{"compound": "Hf12InPbGe4C6", "space_group": "P-6", "method": "r2SCAN", "volume of the unit cell (Z = 1) [Å³]": 395.3}
{"compound": "Pb3SnS3Se", "space_group": "R3m", "method": "r2SCAN", "volume of the unit cell (hexagonal axes) [Å³]": 643.3, "number of atoms in the cell": 24}